Compound  Symmetry  Case  Theory  Remark  Result
YAgS2  P3m1  -  r2SCAN meta-GGA  -  V/N 23.4 Å³/atom
ordered Mg$_{0.5}$Zn$_{0.5}$Se$_{0.5}$S$_{0.5}$  P3m1, No. 156  -  r2SCAN meta-GGA  -  largest linear electro-optic coefficient 1.60 pm/V; largest EO figure of merit n³r 17.8 pm/V; max. EO figure of merit n³r/ε$_{r}$ (ε$_{r}$ parallel to the field) 2.29 pm/V
Pd$_{2}$CuZn$_{5}$  I4/mmm, No. 139  -  r2SCAN meta-GGA  -  ΔE$_{f}$ -0.31 eV per atom
RuPtAl$_{2}$  P4/mmm, No. 123  -  r2SCAN meta-GGA  -  small-sphere absorption in water over the 400–700 nm range 15 μm²/μm³; small-sphere absorption in water over the 700–1350 nm range 6.6 μm²/μm³
RbHg2F8  P-1  -  r2SCAN meta-GGA  -  magnetic moment per atom 0.00 μB/atom
FeAuSb$_{4}$(010)  P2$_{1}$/c, No. 14  film thickness 12.8 Å  HSE06 hybrid DFT  doubtful: it includes the strain energy of another functional's geometry  surface energy σ 0.29 J/m²
TmNiBi  F-43m  -  GW (G₀W₀@HSE06)  4f levels left out  quasiparticle weight at the valence band maximum 0.79; quasiparticle weight at the conduction band minimum 0.75
ordered Cd$_{0.75}$Zn$_{0.25}$S$_{0.5}$Te$_{0.5}$  Pmm2, No. 25  I-for-Te substitution (I$_{\mathrm{Te}}$) (next to 2 Cd and 2 Zn), 1 of 8 replaced  DFT (PBEsol)  -  substitutional energy 0.59 eV
Y$_{5}$Ag$_{3}$  P4/mmm, No. 123  -  r2SCAN meta-GGA  -  ΔE$_{f}$ -0.23 eV per atom
TlGaAlI$_{3}$(110)  P2$_{1}$/m, No. 11  -  r2SCAN+rVV10  -  surface energy σ 0.26 J/m²
Zr$_{2}$GeN$_{4}$  I$\bar{4}$2d, No. 122  -  r2SCAN meta-GGA  -  V/N 13.1 Å³/atom
Zr$_{4}$IrPd  Cmmm, No. 65  -  r2SCAN meta-GGA  -  interband contribution to ε$_{2}$ at 3 eV 15; interband contribution to ε$_{2}$ at 5 eV 13
Al$_{2}$O$_{3}$-Y$_{2}$O$_{3}$ glass (36 mol% Y$_{2}$O$_{3}$, balance Al$_{2}$O$_{3}$)  -  -  r2SCAN+rVV10  a learned potential made the glass  ⟨Z*⟩ of Al 2.73 e; ⟨Z*⟩ of O -2.03 e; ⟨Z*⟩ of Y 3.62 e
VMnFe$_{6}$  Pm$\bar{3}$, No. 200  -  r2SCAN meta-GGA  -  Drude plasma energy ħΩ_p 3.27 eV; v$_{F}$,rms 2.98 ×10⁵ m/s; bulk resistivity × electron mean free path 15.8 ×10⁻¹⁶ Ω m²; spin polarization P of the electric current 27 %
KMgSb  P4/nmm, No. 129  -  r2SCAN+rVV10  -  conduction-band effective mass 0.32 mₑ
CaMgY2  P4/mmm  (110) surface, 7.9 Å film  r2SCAN meta-GGA  -  average nearest-neighbour interatomic distance 3.326 Å; slab thickness d between the centres of the outermost atoms 5.556 Å; min. internuclear distance 3.106 Å